DFT results

WNb2SnS8 [#12] by GFN1-xTB (tight binding) -> volume of the conventional unit cell (24 atoms) 418.3 Å³, volume per atom 17.43 Å³
Sn3SiO8 [C2/m] by DFT-PBEsol -> unit-cell volume 264.0 Å³, number of formula units Z 2, volume per atom 11.00 Å³
Mg4RuCu3 [#123] by PET-OMat-S (machine-learned potential) -> unit-cell volume (8 atoms) 124.3 Å³
YCuAl [P-62m] by DFT-PBEsol -> cell volume V (9 atoms) 166.9 Å³
Sb2Si3S9 [#176] by DFT (r2SCAN) -> conventional cell volume (Z = 2) 749.3 Å³
C49 zirconium disilicide by BLYP -> cell volume V (12 atoms) 213.4 Å³
Cd4SSeTe2 [#6] by DFT-PBEsol -> cell volume V 241.1 Å³, number of atoms in the cell 8
SnCd3Zn3Se7 [#160] by PET-OMAD-S (machine-learned potential) -> cell volume (hexagonal axes, Z = 3) 1111 Å³, volume per atom 26.45 Å³
Ba3ZrTi2O9 [Cmmm] by PET-OMAD-S (machine-learned potential) -> unit cell volume (Z = 2) 397.2 Å³, volume per atom 13.24 Å³
Cd5MgSe4Te2 [P3m1] by r²SCAN+rVV10 -> cell volume (Z = 1) 360.0 Å³
CsKAs [#166] by r²SCAN+rVV10 -> unit cell volume (hexagonal axes, Z = 6) 670.1 Å³, volume per atom 37.23 Å³
NaPdIO6 [P312] by DFT (r2SCAN) -> cell volume V (9 atoms) 116.8 Å³, volume per atom 12.98 Å³
Cs2Mg3SnP4 [#8] by HSEsol -> cell volume (Z = 2) 543.4 Å³
K2MnTiCl6 [#26] by r²SCAN+U -> volume of the conventional unit cell (20 atoms) 527.8 Å³
P2TaNbO8 [#6] by DFT-PBEsol -> volume of the unit cell 156.2 Å³, number of formula units Z 1, volume per atom 13.02 Å³
Ca2ZnIn2 [#12] by DFT (r2SCAN) -> volume of the unit cell (Z = 4) 533.4 Å³
TiTaBi2 [#100] by r²SCAN+rVV10 -> conventional cell volume (Z = 18) 1631 Å³, volume per atom 22.65 Å³
SnSi2 [#141] by GFN1-xTB (tight binding) -> volume of the conventional unit cell (Z = 4) 300.2 Å³, volume per atom 25.01 Å³
ZnIn2SiO6 [R-3] by DFT-PBE -> unit cell volume (hexagonal axes, Z = 3) 324.7 Å³
Rb3CePm2S6 [#12] by r²SCAN+rVV10 -> cell volume V 693.8 Å³, number of atoms in the cell 24, volume per atom 28.91 Å³
MgZn2O3 [#164] by MACE-MPA-0 (machine-learned potential) -> conventional cell volume (Z = 2) 120.3 Å³, volume per atom 10.02 Å³
W2NbVO8 [#35] by AM05 (remark: doubtful) -> cell volume V 262.5 Å³, number of formula units Z 2
C22H12O4 [#2] by r²SCAN+rVV10 -> cell volume (76 atoms) 731.9 Å³
Cs2TaBr3ClI2 [#42] by MACE-MPA-0 (machine-learned potential) -> cell volume V (36 atoms) 1496 Å³
NiPtZn3Si [#216] by DFT (r2SCAN) -> conventional cell volume (96 atoms) 1322 Å³
Y2ScAlO6 [#187] by DFT-PBE -> cell volume 129.0 Å³, number of atoms in the cell 10
OsBe3B2 [#44] by DFT (r2SCAN) -> unit cell volume (Z = 2) 93.60 Å³, volume per atom 7.800 Å³
ZrCl3Br [#31] by rVV10 -> conventional cell volume (10 atoms) 317.9 Å³
CuInSn [#131] by DFT (LDA) -> unit cell volume (Z = 2) 122.8 Å³
LuTe [F-43m] by PET-OMat-S (machine-learned potential) -> unit cell volume 308.8 Å³, number of atoms in the cell 8, volume per atom 38.60 Å³
Rb4HfSe4 [I-42m] by DFT-PBEsol -> unit-cell volume (18 atoms) 874.0 Å³
Ba4LaO5 [#79] by DFT (r2SCAN) -> volume of the conventional unit cell (20 atoms) 405.8 Å³, volume per atom 20.29 Å³